Calculated properties

| formula | space group | system | theory | remark | result | experimental value |
|---|---|---|---|---|---|---|
| tetragonal Cr₃SnN | P4̄m2 | - | r2SCAN | - | density of states at the Fermi level 0.55 per eV per atom | - |
| monoclinic Sr₃Br₅Cl | P2/m | - | r2SCAN+rVV10 | - | theoretical band gap Eg 5.01 eV | - |
| tetragonal TiPdCu | I4mm | - | r2SCAN | - | hyperbolic bandwidth 0.00 eV; average imaginary part of the interband relative permittivity (800–2500 nm) 20 | - |
| orthorhombic Sc₂TiO₅ | Cmcm | +2.4% equibiaxial strain in (001) | r2SCAN | - | maximum first-shell Sc–neighbour separation r_max 2.232 Å; out-of-plane strain normal to (001) -1.463 % | - |
| tetragonal InHCl | I4/mmm | - | r2SCAN+rVV10 | - | energy above the ground-state hull 36 meV per atom; cohesive energy of the solid 2.74 eV per atom; density 3.43 g/cc | - |
| alpha-tin selenide | Pnma | - | r2SCAN | - | conduction band edge slope dE_c/dT at 300 K with fixed lattice parameters -0.24 meV/K; zero-point renormalization of the conduction band minimum at fixed lattice parameters -26 meV; electron–phonon renormalisation of the conduction band minimum at 300 K with fixed lattice parameters -82 meV | - |
| tetragonal Co₈Ga | I4/mmm | - | r2SCAN | - | theoretical band gap Eg 0.00 eV | - |
| rhombohedral manganese carbodiimide | R3̄m | evaluated at temperature T = 600 K | r2SCAN | - | third-order force as a percentage of the second-order force for classical thermal displacements 23; Γ_4ph as a percentage of Γ_total for heat-carrying phonons 32; coherences' conductivity κC as a percentage of total lattice thermal conductivity 15 | - |
| monoclinic Na₂In₂IrO₆ | C2/m | - | r2SCAN | - | unsigned quadrupole coupling constant (QCC) of In 178 MHz; highest In NQR frequency 29.6 MHz | - |
| orthorhombic lanthanum tantalate | Cmc2₁ | - | perturbation theory (r2SCAN) | - | electronic relative permittivity εel provided to AMSET 4.7 | - |
| rhombohedral zirconium diiodide | R3̄ | - | rev-vdW-DF2 | - | formation energy from the elements -1.13 eV per atom | ZrI2 (phase not stated): formation enthalpy -259 kJ/mol (298 K) |
| non-crystalline N₅₇.₁₄Si₄₂.₈₆ | - | Cu interstitial defect, averaged over sites, Fermi level at top of valence band, copper in equilibrium with its fcc metal | r2SCAN | the same calculation in HSE06 failed its lab check in oxides; a learned potential made the glass | ΔEf (charge state +2) 0.74 eV; ΔEf (charge state +1) 0.33 eV; ΔEf (charge state 0) 2.34 eV; ΔEf (charge state -1) 4.14 eV | - |
| CaCu2GaAl | Imm2 | - | r2SCAN | - | volume-specific absorption cross-section σ_abs/V of a small sphere in H₂O (400–700 nm) 26 μm²/μm³; volume-specific absorption cross-section σ_abs/V of a small sphere in H₂O (700–1350 nm) 4.2 μm²/μm³ | - |
| rhombohedral Ta₈VC₄S₈ | R3̄m | - | r2SCAN | - | average net Bader charge per Ta atom 1.89 e; average net Bader charge per V atom 1.37 e; average net Bader charge per C atom -2.05 e; average net Bader charge per S atom -1.04 e | - |
| hexagonal CaNi₂Ga | P6₃/mmc | - | r2SCAN | - | mean atomic volume 17.8 Å³ per atom | - |
| tetragonal Zn₂SeS | P4̄m2 | - | r2SCAN | - | a-axis thermal pressure coefficient at 300 K 1.6 MPa/K; thermal pressure slope ∂Pth/∂T along b at 300 K 1.6 MPa/K; compressive thermal stress along c per unit temperature rise in a fixed cell at 300 K 1.6 MPa/K | - |
| orthorhombic thallium uranate | Cmce | - | r2SCAN | - | G 10 GPa; Young modulus 27 GPa | - |
| monoclinic AgGaTeSe | Cc | Ga-on-Ag antisite defect, in the growth limit that most favours this defect | r2SCAN+rVV10 with HSE06 band edges | further charges may be stable | formation energy with the Fermi level at midgap 1.32 eV | - |
| hexagonal LaPd₃Pt₂ | P6/mmm | - | r2SCAN | - | Vzz(La) 15.1 ×10²¹ V/m²; ηQ(La) 0.00; unsigned quadrupole coupling constant (QCC) of La 75.4 MHz; highest La NQR frequency 16.2 MHz; Vzz(Pd) -5.18 ×10²¹ V/m²; ηQ(Pd) 0.69 | - |
| tetragonal SmScGe | I4/mmm | - | r2SCAN | metallic, and in good metals electrons carry most of the heat | Pugh's ductility index (B/G) 1.47; longitudinal wave velocity 4.79 km/s; shear wave velocity 2.86 km/s; average sound velocity 3.17 km/s; θD 326 K; theoretical minimum κL 0.70 W/mK | - |
| orthorhombic MgBeTi₂V₂O₈ | C222₁ | - | r2SCANh | - | mean atomic volume 9.8 Å³ per atom | - |
| orthorhombic Ca₃Mn₂O₇ | Cmc2₁ | - | Boltzmann equation in the hybrid HSE06 | without scattering by spins | lattice thermal conductivity anisotropy ratio κ_max/κ_min at 300 K (BTE, HSE06) 1.21; lattice thermal conductivity along the least conductive direction at 300 K (BTE, HSE06) 4.21 W/mK; mean phonon thermal conductivity at 300 K from Boltzmann transport with the HSE06 hybrid functional 4.65 W/mK; orientation-averaged phonon thermal conductivity at 300 K for a crystallite size of 50 nm, calculated with the HSE06 hybrid functional 3 W/mK | - |
| tetragonal Ca₂Ni₂GeSi | P4mm | - | HSE06 | - | theoretical band gap Eg 0.00 eV | - |
| tetragonal Ba₂CoZn₄ | I4/mmm | - | r2SCAN | - | paramagnetic Curie–Weiss temperature -281 K | - |